First-principles data

ZrPdZn2 (No. 63) | r2SCAN meta-GGA | formation energy -0.47 eV/atom
AgP4Br (No. 4) | r2SCAN meta-GGA | formation energy -0.15 eV/atom
Ti2Ga (No. 194) | DFT (PBEsol) | lattice constant a 4.475 Å | lattice constant c 5.387 Å | density 5.883 g/cm³ | mean distance to the nearest neighbour 2.620 Å | shortest distance from Ti to its first shell of neighbours 2.584 Å | longest distance from Ti to its first shell of neighbours 2.913 Å [measured: a = 4.51, c = 5.5 Å (B8_2)]
YFeCoGe2 (No. 119), double counting: fixed, kelvin: 600 | PBEsol+DMFT at 600 K with a fixed double counting | magnetic ions' share of the states at the poorer edge of the gap by DMFT, taken as 0 if there is no gap or a wide band sets it 0.0 %
InTe (P-6m2), sheet, 3 layers | HSE06+D3(BJ) | surface electron affinity 3.82 eV
YBiSe3 (Pnma) | DFT-LDA | density 7.16 g/cm³
Zr3Rh5 (No. 63) | r2SCAN meta-GGA | volume 16.4 Å³/atom
TiCrC2 (No. 166) | DFT (PBEsol) | elastic Debye temperature 961.6 K
Y3Ni (No. 63) | r2SCAN meta-GGA | density 5.02 g/cm³ | energy above competing phases 25 meV/atom | cohesive energy 4.43 eV/atom | states at Fermi level 0.98 per eV per atom
HfNi2Si2 (No. 139), +1% biaxial strain parallel to (100) | PET-MAD-S 1.6 (machine-learned potential) | volume 13.4 Å³/atom
Sc4Rh (No. 14), ISPIN = 1 | DFT (PBE) | volume 22.3 Å³/atom
K2NiPdF6 (No. 31) | r2SCAN+U | formation energy -2.40 eV/atom
W2IrPt (No. 25) | DFT (PBE) (remark: doubtful: it includes the strain energy of another functional's geometry) | formation energy -0.29 eV/atom
T′-lanthanum cuprate | r2SCAN+rVV10 | largest atomic moment 0.48 μB | magnetisation 0.00 T | lead of parallel spins over the best other order -41 meV per magnetic atom [measured: La2CuO4 (Cmce): ordered moment = 0.5 μB (for Cu, approximate value)]
TlYbF3 (No. 221) | r2SCAN+rVV10 (remark: the magnetic order is undecided) | largest atomic moment 0.33 μB | magnetisation 0.04 T | size of the spin polarisation at Fermi level 83 % | lead of parallel spins over the best other order 2 meV per magnetic atom
LiCu2NbS4 (No. 111) | r2SCAN meta-GGA | density 3.24 g/cm³ | energy above competing phases 13 meV/atom | cohesive energy 4.37 eV/atom